Simulation summary

BaAl₂TiO₆ (R3̄, rhombohedral), R3̄ site ordering, fraction of unlike pairs = 67%
functional: DFT (PBEsol)
calculated E_gap: 3.30 eV

beta-K2SO4-type Tl₂SeO₄
functional: r2SCAN shifted to the HSE06 gap
long-wavelength refractive index: 1.97
electronic dielectric constant: 3.89
RI at 589 nm: 2.03
birefringence Δn at long wavelengths: 0.025
Δn at 589 nm: 0.028
V_d: 25
observed: refractive index 1.949 (orthorhombic, at 589 nm, least principal value)

RbK₂BAs₂ (C2/c, monoclinic)
functional: r2SCAN+rVV10
average Rb Bader charge: 0.76 e
average K Bader charge: 0.78 e
average B Bader charge: -0.31 e
average As Bader charge: -1.01 e

Ag₂AlBSe₄ (I4̄, tetragonal), electrons as charge carriers
functional: r2SCAN + SOC
peak relaxation-time-normalized power factor at 900 K with S at least 100 μV K⁻¹ in absolute value: 7.8 ×10¹⁰ W/(m K² s)

Ba₂PbAsP (P2₁/m, monoclinic)
functional: r2SCAN+rVV10
⟨V_Bader⟩(Ba): 31.7 Å³
⟨V_Bader⟩(Pb): 29.2 Å³
⟨V_Bader⟩(As): 44.1 Å³
⟨V_Bader⟩(P): 40.2 Å³

U₂PtAl₃ (P6₃/mmc, hexagonal)
functional: r2SCAN meta-GGA
absorption cross section per unit volume of a small sphere in water from 400 to 700 nm: 14 μm²/μm³
absorption cross section per unit volume of a small sphere in water from 700 to 1350 nm: 4.0 μm²/μm³

C₈H₁₀FeN₄O₆S₂ (P1̄, triclinic)
functional: HSE06 hybrid DFT
calculated E_g (direct): 3.34 eV

GaN, lithium–magnesium defect pair (Liᵢ–Mg_{Ga})
functional: r2SCAN meta-GGA
pairing energy for (Mg_{Ga}–Liᵢ)⁰ from Mg_{Ga}⁻¹ + Liᵢ⁺¹ (positive = bound): 0.59 eV

Pb₃TiO₆ (Cmc2₁, orthorhombic)
functional: r2SCAN+rVV10
E_hull: 113 meV atom⁻¹
cohesive energy per atom: 4.90 eV/atom
density: 8.36 g/cc
formation energy E_f calculated with spin–orbit coupling (SOC): -1.677 eV/atom

BiAl2Se4 (P4/nnc)
functional: r2SCAN+rVV10
calculated direct band gap with SOC: 1.86 eV

Ba₅La (Cm, monoclinic)
functional: r2SCAN meta-GGA
ρλ product along the least favorable axis: 122 ×10⁻¹⁶ Ω m²
charge-current spin polarization P_j: 2 %

Cd4Be3Si3O12Te (P-43n)
functional: r2SCAN meta-GGA
V_zz at the Te nucleus: 0.00 ×10²¹ V/m²

EuGa₂Sb₂O₇ (R32, rhombohedral), 151Eu Mössbauer resonance
functional: r2SCAN meta-GGA
Eu isomer shift relative to EuF₃: -13.0 mm/s
Eu Mössbauer quadrupole coupling constant e²qQ: -10.92 mm/s
V_zz at the Eu nucleus: -8.69 ×10²¹ V/m²
η_Q(Eu): 0.00

C₁₇H₁₄CoN₂O₄ (P1̄, triclinic)
functional: r2SCAN+rVV10
elastic constant C11: 47.1 GPa
elastic constant C12: 11.6 GPa
elastic constant C13: 8.5 GPa
elastic constant C22: 39.9 GPa
elastic constant C23: 12.5 GPa
elastic constant C33: 31.8 GPa

c-BN, vacancy–sulfur defect pair (VB–SN)
functional: PBE0
double acceptor level (-1/-2) above E_v: 3.70 eV

CaTiP2O6 (P21)
functional: r2SCAN+U
ΔE_f: -2.80 eV/atom